tetragonal Nd<sub>2</sub>CuO<sub>4</sub> (space group I4/mmm, no. 139); SevenNet-0 (machine-learned potential); cell volume V 183.4 Å³; number of atoms in the cell 14
YLa$_5$Ge$_4$ (space group #9); r²SCAN; volume of the conventional unit cell (80 atoms) 2378 Å³
AlGa$_3$P$_4$ (space group #121); GFN1-xTB (tight binding); cell volume 710.7 Å³; number of formula units Z 4; volume per atom 22.21 Å³
AlAgSeS (space group #9); MACE-MPA-0 (machine-learned potential); cell volume V (16 atoms) 377.7 Å³
FeGa$_7$BAs$_9$O$_{36}$ (space group #5); r²SCAN+U; unit-cell volume (108 atoms) 1452 Å³
MgZn3O4 (space group Amm2); r²SCAN; cell volume V 197.3 Å³; number of formula units Z 2
Hf3ZrO8 (space group P2/m); SevenNet-0+D3(BJ) (machine-learned potential); volume of the conventional unit cell 152.3 Å³; number of atoms in the cell 12; volume per atom 12.69 Å³
D019 AlZr$_3$; PET-OMAD-S (machine-learned potential); unit cell volume 163.5 Å³; number of atoms in the cell 8; volume per atom 20.44 Å³
CTe$_2$ (space group #136); r²SCAN+D4; conventional cell volume 221.2 Å³; number of formula units Z 2
Ho$_2$SbO$_2$ (space group #139); r²SCAN; volume of the conventional unit cell (Z = 2) 191.7 Å³
RhAgRb$_2$Cl$_6$ (space group #225); r²SCAN; unit-cell volume (40 atoms) 1012 Å³
InScN$_2$ (space group #141); PET-MAD-S 1.6+D3(BJ) (machine-learned potential); volume of the unit cell 188.9 Å³; number of formula units Z 4